Within DFT-HSE06, cristobalite-type BPO4 in I-4 is found to have a calculated E_g of 9.48 eV.

Within r²SCAN+rVV10, monoclinic H3O7UV in P2_1/c is found to have a hole density-of-states effective mass of 3.9 m_e, an effective density of states in the valence band at room temperature of 2e+20 cm⁻³ and an energy separation between the two highest valence bands of 0.00 eV.

a (1 1 0)-oriented cubic SnPdMgLi surface in F-43m (4.5 Å slab) was studied in DFT-PBEsol, where its DOS within ~0.2 eV of E_F equals 0.444 states/eV per atom.

Within DFT-HSE06, orthorhombic NiBi2O6 in Pnnm is found to have an optical dielectric constant of 6.47, a RI of 2.54, a refractive index anisotropy (Δn) of 0.157, a normal-incidence reflectance below the band gap of 0.190 and an electronic contribution to the polarizability of 18.3 Å³ per formula unit.